Formula & Symmetry & Functional & Result \\
\hline
TiWB₄ & #191 & r2SCAN & 1/α at 30.4 nm (TDDFT) 16.8 nm; 1/α at 58.4 nm (TDDFT) 6.7 nm; reflectance at a wavelength of 30.4 nm from time-dependent density functional theory 0.65 %; reflectance at a wavelength of 58.4 nm from time-dependent density functional theory 41.9 % \\
KMgCl₃ & #127 & LDA & 1/α at 30.4 nm (TDDFT) 119.0 nm; 1/α at 58.4 nm (TDDFT) 12.4 nm; reflectance at a wavelength of 30.4 nm from time-dependent density functional theory 0.48 %; reflectance at a wavelength of 58.4 nm from time-dependent density functional theory 5.4 %; optical penetration depth at 30.4 nm divided by that at 58.4 nm 9.6 \\
EuAgCl₄ & #88 & LDA & 1/α at 30.4 nm (TDDFT) 32.5 nm; 1/α at 58.4 nm (TDDFT) 11.4 nm; reflectance at a wavelength of 30.4 nm from time-dependent density functional theory 0.56 %; reflectance at a wavelength of 58.4 nm from time-dependent density functional theory 6.4 %; optical penetration depth at 30.4 nm divided by that at 58.4 nm 2.9 \\